ScHfP<sub>2</sub> (P4/mmm) by r2SCAN meta-GGA → volume of the unit cell (4 atoms) 72.74 Å³
Pt2STeSe2 (P3m1) by DFT-LDA → volume of the unit cell (6 atoms) 120.0 Å³
HfZrTi<sub>2</sub>Si<sub>4</sub> (Pm) by HSE06 hybrid DFT → volume of the unit cell 127.3 Å³, number of formula units Z 1
YZn<sub>2</sub>Ge (P4/mmm) by r2SCAN meta-GGA → volume of the unit cell 74.52 Å³, number of atoms in the cell 4, volume per atom 18.63 Å³
Mg2CdHg2Te5 (R3m) by DFT (PBEsol) → volume of the unit cell (hexagonal axes) 1020 Å³, number of atoms in the cell 30
TiNbCu8 (P4/m) by r2SCAN meta-GGA → volume of the unit cell 125.8 Å³, number of atoms in the cell 10, volume per atom 12.58 Å³
SrCaLa<sub>2</sub>Ag<sub>2</sub>Se<sub>6</sub> (Pm) by DFT (PBEsol) → volume of the unit cell (12 atoms) 313.7 Å³, volume per atom 26.14 Å³
zinc-blende SnGe by DFT (PBEsol) → volume of the unit cell 228.4 Å³, number of formula units Z 4
SiGe (R-3m) by PET-MAD-S 1.6 (machine-learned potential) → volume of the unit cell (hexagonal axes) 256.7 Å³, number of atoms in the cell 12, volume per atom 21.39 Å³
Al<sub>2</sub>NBr (P-6m2) by DFT-LDA → volume of the unit cell (Z = 2) 147.0 Å³
Ba<sub>2</sub>As<sub>2</sub>O<sub>5</sub> (P2<sub>1</sub>/c) by DFT (PBE) → volume of the unit cell (Z = 2) 332.5 Å³
B20 CoSi (P213) by RPBE → volume of the unit cell (Z = 4) 88.52 Å³
Ca2Rh3Ni2B4 (Fmmm) by r2SCAN+rVV10 → volume of the unit cell (Z = 4) 558.0 Å³
Sn<sub>3</sub>Ge<sub>2</sub>C (P3m1) by PET-OMat-S (machine-learned potential) → volume of the unit cell (6 atoms) 143.5 Å³
Zr<sub>2</sub>FeH<sub>5</sub> (Cmcm) by r2SCAN meta-GGA → volume of the unit cell (Z = 4) 274.6 Å³
Hf<sub>4</sub>AuGa (I422) by revTPSS → volume of the unit cell (12 atoms) 234.7 Å³
Fe<sub>2</sub>CoGe (P4/mmm) by r2SCAN meta-GGA (remark: doubtful) → volume of the unit cell 48.91 Å³, number of formula units Z 1
K<sub>3</sub>Sb<sub>2</sub>Cl<sub>9</sub> (P321) by DFT (PBEsol) → volume of the unit cell (Z = 1) 448.3 Å³
In<sub>2</sub>GaAlN<sub>4</sub> (P3m1) by HSE06 hybrid DFT → volume of the unit cell 105.0 Å³, number of formula units Z 1
MoPt<sub>2</sub>Si<sub>3</sub> (Pmc2<sub>1</sub>) by MS0 → volume of the unit cell 173.9 Å³, number of atoms in the cell 12
Y<sub>6</sub>Sn<sub>2</sub>BiTe<sub>3</sub> (C2/m) by r2SCAN+rVV10 → volume of the unit cell (24 atoms) 718.8 Å³
LiCu<sub>2</sub>P<sub>2</sub> (I4/mmm) by PET-OMat-S (machine-learned potential) → volume of the unit cell 143.8 Å³, number of atoms in the cell 10
Zr<sub>5</sub>MoN<sub>6</sub> (P-6m2) by r2SCAN+SOC → volume of the unit cell 140.2 Å³, number of atoms in the cell 12
LiAgMn<sub>2</sub>Zr<sub>2</sub>S<sub>8</sub> (Imm2) by MACE-MPA-0 (machine-learned potential) (remark: not the ground state) → volume of the unit cell (Z = 2) 587.1 Å³